- ScVZn2 in P4/mmm, no. 123: GGA-PBEsol cell volume V 62.83 Å³, number of atoms in the cell 4, volume per atom 15.71 Å³
- CaBaHf2O6 in P4/mmm, no. 123: GGA-PBE cell volume V 143.0 Å³, number of formula units Z 1, volume per atom 14.30 Å³
- CdSnPAs in R3m, no. 160: PET-OMat-S (machine-learned potential) cell volume V (hexagonal axes, 12 atoms) 339.3 Å³
- Hf3SnO8 in I-42m: HSE06 hybrid DFT cell volume V (Z = 2) 268.4 Å³
- LaRuZn in P-62m, no. 189: r2SCAN+rVV10+SOC cell volume V 177.5 Å³, number of formula units Z 3
- Cd3Se2Te in Imm2, no. 44: r2SCAN meta-GGA cell volume V (Z = 2) 370.3 Å³, volume per atom 30.86 Å³
- YAgSn in P63mc, no. 186: r2SCAN meta-GGA cell volume V 142.8 Å³, number of formula units Z 2
- magnesium hydroxybromide (Mg(OH)Br) in P63mc, no. 186: r2SCAN+D3 cell volume V (Z = 2) 110.9 Å³
- LuRh in Pm-3m: r2SCAN meta-GGA cell volume V (2 atoms) 37.02 Å³
- Y3PtAg2 in P-3m1, no. 164: r2SCAN meta-GGA cell volume V (6 atoms) 136.4 Å³
- L12 LiAu3: r2SCAN meta-GGA cell volume V 65.19 Å³, number of formula units Z 1
- MoCo3 in Pm-3m, no. 221: LAK (remark: doubtful) cell volume V 53.14 Å³, number of formula units Z 1
- YAuO2 in R-3m: GGA-PBEsol cell volume V (hexagonal axes) 194.4 Å³, number of atoms in the cell 12
- α-tin in Fd-3m, no. 227: DFT-LDA cell volume V (8 atoms) 268.8 Å³
- zirconium digermanide (ZrGe2) in Cmcm, no. 63: r2SCAN meta-GGA cell volume V 219.0 Å³, number of formula units Z 4
- Au2CdIn2Bi in R3m, no. 160: r2SCAN meta-GGA cell volume V (hexagonal axes) 448.4 Å³, number of atoms in the cell 18
- In4GaScN6 in Pmm2, no. 25: r2SCAN meta-GGA cell volume V 176.3 Å³, number of formula units Z 1
- TiNbMoGa in Cmm2, no. 35: GGA-PBEsol (remark: doubtful: it relaxed to a cell whose proportions differ from the given one's by over 8%) cell volume V 126.1 Å³, number of atoms in the cell 8, volume per atom 15.76 Å³
- HfCoGa2 in I4mm, no. 107: r2SCAN meta-GGA cell volume V (80 atoms) 1188 Å³, volume per atom 14.85 Å³
- Hf4SnGeSi2O16 in P-4m2, no. 115: PET-OMat-S+D3(BJ) (machine-learned potential) cell volume V 279.2 Å³, number of atoms in the cell 24, volume per atom 11.63 Å³
- Li2Bi2SO3 in Imm2, no. 44: PBE+D3(BJ) cell volume V 298.9 Å³, number of formula units Z 2
- silver aluminate (AgAlO2) in I-42d, no. 122: DFT-LDA cell volume V (Z = 4) 193.2 Å³, volume per atom 12.08 Å³
- LiMnBi in P4/nmm, no. 129: r2SCAN+rVV10 cell volume V (Z = 2) 130.8 Å³
- Zn5N3 in P-3m1: r2SCAN meta-GGA cell volume V (16 atoms) 218.1 Å³